DFT results

Compound  Symmetry  Method  Result
Ce₂U₂O₇  Fd3̄m, No. 227  HSE06  magnitude of the largest U magnetic moment within atomic spheres 1.64 Bohr magnetons; magnitude of the largest Ce magnetic moment within atomic spheres 0.95 Bohr magnetons
NbSeS  P63mc  HSE06  magnitude of the largest Nb magnetic moment within atomic spheres 0.51 Bohr magnetons
Ag2IrF6  P42/mnm  HSE06  magnitude of the largest Ir magnetic moment within atomic spheres 0.54 Bohr magnetons
Li2AgVCl6  R3  HSE06  magnitude of the largest V magnetic moment within atomic spheres 1.76 Bohr magnetons
C₈H₆Cl₄CuN₄  P2₁/c, No. 14  HSE06  magnitude of the largest Cu magnetic moment within atomic spheres 0.69 Bohr magnetons
EuCu₃Mn₄O₁₂  Im3̄, No. 204  HSE06  magnitude of the largest Eu magnetic moment within atomic spheres 5.96 Bohr magnetons; magnitude of the largest Mn magnetic moment within atomic spheres 2.91 Bohr magnetons; magnitude of the largest Cu magnetic moment within atomic spheres 0.73 Bohr magnetons
SnMoF₅  C2/c, No. 15  HSE06  magnitude of the largest Mo magnetic moment within atomic spheres 1.74 Bohr magnetons
Ra2CoReO6  Fm-3m  HSE06  magnitude of the largest Co magnetic moment within atomic spheres 2.67 Bohr magnetons; magnitude of the largest Re magnetic moment within atomic spheres 0.43 Bohr magnetons